Computed values

| Formula | Space group | Case | Functional | Remark | Result |
|---|---|---|---|---|---|
| AgCu2PS4 | Pmn21 | Nd on Ag's site | r2SCAN with HSE06 band edges | further charges may be stable | PL FWHM (300 K, electron capture, initial charge +2) 0.33 eV |
| ThNBr | P4/nmm, No. 129 | V_Br | r2SCAN+rVV10 with HSE06 band edges | further charges may be stable | PL FWHM (300 K, hole capture, initial charge 0) 0.43 eV |
| cubic Sc2O3 | Ia-3, No. 206 | Mg_Sc, site 24d at 0.29 0 0.25 | r2SCAN with HSE06 band edges | - | PL FWHM (300 K, electron capture, initial charge 0) 0.67 eV |
| β-Si3N4 | P6_3/m, No. 176 | In_Si | r2SCAN with HSE06 band edges | further charges may be stable | PL FWHM (300 K, electron capture, initial charge 0) 0.64 eV |
| Lu2Ti4O11 | C2/c, No. 15 | Zr_Lu | r2SCAN with HSE06 band edges | further charges may be stable | PL FWHM (300 K, hole capture, initial charge 0) 0.42 eV |
| MgAl2SiN4 | I-42m | Mg on Al's site | r2SCAN with HSE06 band edges | further charges may be stable | PL FWHM (300 K, electron capture, initial charge 0) 0.57 eV |
| ZnSnF6 | R-3, No. 148 | Sn_Zn | r2SCAN with HSE06 band edges | further charges may be stable | PL FWHM (300 K, hole capture, initial charge 0) 0.79 eV |
| α-SnSe | Pnma | Sn on Se's site | r2SCAN+rVV10 with HSE06 band edges | further charges may be stable | PL FWHM (300 K, electron capture, initial charge +4) 0.22 eV |